Calculated properties

| crystal | space group | system | theory | remark | result |
|---|---|---|---|---|---|
| Cs2CuGaCl6 | Fm-3m | (111) surface | DFT-r2SCAN | - | specific surface energy 0.10 J/m2 |
| La$_2$SnS$_5$ | Pbam, orthorhombic | - | r2SCAN + spin-orbit coupling | The undoped crystal's own electrons and holes change the coefficient by 10 μV/K or more up to 10¹⁸ per cm³ at 300 K, up to 10¹⁹ at 600 K and up to 10²⁰ at 900 K, and the second set's often at heavier doping and lower temperature too. Those values, of which some even have their sign reversed, hang on the gap, and on giving electrons and holes the same relaxation time. r2SCAN usually makes a gap too narrow. HSE06 gives these bands a gap of 0.60 eV | intrinsic Seebeck coefficient along the a axis at room temperature -92 μV K⁻¹; intrinsic Seebeck coefficient along the a axis at 600 K 5 μV K⁻¹; intrinsic Seebeck coefficient along the a axis at 900 K 37 μV K⁻¹; thermopower S (undoped, b direction, 300 K) -327 μV K⁻¹; thermopower S (undoped, b direction, 600 K) -211 μV K⁻¹; thermopower S (undoped, b direction, 900 K) -184 μV K⁻¹ |
| MgGa$_2$Br$_8$ | C2/m, monoclinic | - | r2SCAN+rVV10 | - | conduction-band density-of-states effective mass 0.51 m_e; conduction band effective density of states N$_c$ at room temperature 9.2e+18 cm^-3; ΔE to next CB 0.59 eV; hole effective mass m$_h$* 2.5 m_e; hole DOS effective mass 4.5 m_e; effective density of states in the valence band at room temperature 2.4e+20 cm^-3 |
| GeRu$_2$O$_6$ | P2$_1$/c, monoclinic | - | DFT-r2SCAN | - | formation energy -1.39 eV atom⁻¹ |
| (001)-oriented Sr$_4$Zn$_3$Ge surface | Pmm2, orthorhombic | - | the study of adsorption in HSE06 (starting from r2SCAN's structures) | - | E$_{ads}$(H) from HSE06 -0.57 eV; E$_{ads}$(N) from HSE06 -0.70 eV; E$_{ads}$(H) − E$_{ads}$(N) (HSE06) 0.14 eV |
| K$_2$NaErBr$_6$ | P2$_1$/c, monoclinic | - | r2SCAN+rVV10 shifted to the HSE06 gap | - | n$_∞$ 1.75; electronic part of the relative permittivity (ε$_{el}$) 3.05; 589 nm refractive index 1.78; long-wavelength birefringence 0.005; birefringence at a wavelength of 589 nm 0.006; Abbe number V$_d$ 33 |
| Ta$_{0.7}$Si$_{0.3}$O$_{2.35}$ gate dielectric on gallium nitride | - | - | r2SCAN with hybrid band edges | a learned potential made the glass | valence band offset (VBO, barrier for holes) 1.576 eV |
| Cu4MgHgSn2Se4Te4 | Amm2 | - | DFT-HSE06 | - | calculated smallest valence-to-conduction band gap at the same k-point 0.379 eV |